First-principles data

lithium gold sulfide LiAuS₂ (space group C2/m) by AM05 → unit cell volume 154.9 Å³, number of atoms in the cell 8, volume per atom 19.36 Å³
intermetallic KTbTl₄Pb₂ (space group I4/mmm) by DFT-r2SCAN → unit cell volume 461.1 Å³, number of formula units Z 2
MoNi2Zn (space group P4/mmm) by PET-OMat-S (machine-learned potential) → unit cell volume 50.33 Å³, number of atoms in the cell 4
Mo4AuGaN2 (space group P2/m) by DFT-r2SCAN → unit cell volume 208.8 Å³, number of atoms in the cell 16
thallium gallium aluminum antimonide TlGa₄AlSb₆ (space group P3m1) by DFT (LDA) → unit cell volume 349.9 Å³, number of atoms in the cell 12
Ti₂InC MAX phase by PBE+D3 → unit cell volume (Z = 2) 117.1 Å³
silver vanadium oxide AgVO₃ (space group Fd3̄m) by DFT-r2SCAN → unit cell volume (80 atoms) 959.1 Å³
scandium zinc silicide Sc₃Zn₄Si₂ (space group P6̄2m) by DFT (LDA) → unit cell volume (9 atoms) 139.2 Å³
LaCoPoO₆ (space group P312) by DFT-r2SCAN → unit cell volume (9 atoms) 122.5 Å³
intermetallic ScCu₄In (space group F4̄3m) by PET-OMAD-S (machine-learned potential) → unit cell volume (Z = 4) 339.4 Å³
intermetallic Ti₅Al (space group Cmmm) by PET-MAD-S 1.6 (machine-learned potential) → unit cell volume (Z = 2) 203.1 Å³
Pb₂TeSe₅ (space group C2/c) by MACE-MPA-0 (machine-learned potential) → unit cell volume 965.1 Å³, number of formula units Z 4, volume per atom 30.16 Å³
cadmium zinc selenide Cd₃ZnSe₄ (space group R3m) by Stillinger-Weber (force field) → unit cell volume (hexagonal axes) 631.7 Å³, number of formula units Z 3
HfZrOsPdSb₂ (space group Pmm2) by DFT-r2SCAN → unit cell volume 127.0 Å³, number of atoms in the cell 6
intermetallic Zn₈AgAu (space group P2/m) by DFT-PBEsol → unit cell volume 147.7 Å³, number of atoms in the cell 10, volume per atom 14.77 Å³
BeGa2O4 (space group Cc) by DFT-r2SCAN → unit cell volume 624.4 Å³, number of formula units Z 8
intermetallic Ta₁₀W (space group C2/m) by DFT-PBEsol → unit cell volume 383.8 Å³, number of atoms in the cell 22
intermetallic Zr₆CoGa₂ (space group P6̄2m) by DFT-PBEsol → unit cell volume (Z = 1) 172.2 Å³
intermetallic Pt₃Co₂ (space group Cmmm) by BEEF-vdW → unit cell volume (Z = 2) 142.4 Å³
iron titanium fluoride FeTiF₈ (space group Cmmm) by r2SCAN+U+rVV10 → unit cell volume (40 atoms) 490.0 Å³
iridium indium boride Ir₆In₂B (space group Fm3̄m) by DFT-r2SCAN → unit cell volume (Z = 4) 526.3 Å³, volume per atom 14.62 Å³
RhAuCu2 (space group P4/mmm) by PET-OMAD-S (machine-learned potential) → unit cell volume 53.40 Å³, number of atoms in the cell 4
Al₂PSb (space group P3m1) by MACE-MPA-0+D3(BJ) (machine-learned potential) → unit cell volume 96.59 Å³, number of formula units Z 1, volume per atom 24.15 Å³
skutterudite CoAs₃ (space group Im3̄) by vdW-DF-cx → unit cell volume 545.6 Å³, number of atoms in the cell 32
Hf2Ti2CN3 (space group R3m) by DFT (LDA) → unit cell volume (hexagonal axes) 248.5 Å³, number of atoms in the cell 24, volume per atom 10.35 Å³
Ba2HfZrO6 (space group P4/mmm) by DFT-PBEsol → unit cell volume 144.4 Å³, number of atoms in the cell 10, volume per atom 14.44 Å³
copper silicide Cu₇Si (space group Fm3̄m) by TM → unit cell volume 363.8 Å³, number of atoms in the cell 32
barium silver cobalt nitride Ba₂AgCoN₂ (space group Pmmm) by DFT-r2SCAN → unit cell volume 123.5 Å³, number of atoms in the cell 6
BeHgS2 (space group I-42d) by MACE-MPA-0 (machine-learned potential) → unit cell volume (Z = 4) 311.1 Å³
nickel tin antimonide NiSnSb₂ (space group R3m) by PET-OMat-S (machine-learned potential) → unit cell volume (hexagonal axes) 345.8 Å³, number of formula units Z 3
indium gallium tungsten oxide In₃Ga₃WO₁₂ (space group R3) by r2SCAN+rVV10 → unit cell volume (hexagonal axes) 641.1 Å³, number of formula units Z 3
delafossite LaCuO2 (space group R-3m) by HSE06+D3 → unit cell volume (hexagonal axes, 12 atoms) 211.1 Å³